Computed values

Compound	Space group	Theory	Result
rhombohedral AlLuO3	R-3c	DFT-PBEsol	average volume per atom 9.9 Å3/atom
monoclinic Ta3Ti	C2/m	r²SCAN with the coupling to phonons	r2SCAN Sommerfeld coefficient 25.41 mJ/(mol K²)